DFT results

crystal & functional & result \\
\hline
phosphorene/PtSe$_{2}$ heterobilayer & r²SCAN+rVV10 & E$_{bind}$ 18.42 meV/Å²; interfacial distance 3.382 Å; interface dipole barrier -0.038 eV \\
PtS$_{2}$/ZrNCl heterobilayer & r²SCAN+rVV10 & E$_{bind}$ 13.2 meV/Å²; interfacial distance 3.36 Å; interface dipole barrier 0.0890 eV \\
Bi$_{2}$Se$_{3}$/HfNBr heterobilayer & r²SCAN+rVV10 & E$_{bind}$ 13.27 meV/Å²; interfacial distance 3.439 Å \\
CaFI/MoTe$_{2}$ heterobilayer & r²SCAN+rVV10 & E$_{bind}$ 12.3 meV/Å²; interfacial distance 3.90 Å; interface dipole barrier -0.108 eV \\